Calculated properties

CuAlSnSe4 in I-4, No. 82
functional: HSE06 + SOC
900 K thermoelectric power (TEP) without doping: -440 μV/K